Simulation summary

Compound, Space group, Functional, Ta 5d partial density of states at the Fermi level per eV per Ta atom, Zn 3d partial density of states at the Fermi level per eV per Zn atom, N 2p partial density of states at the Fermi level per eV per N atom
N1 Ta3 Zn2, #213, r²SCAN, 0.26, 0.010, 0.036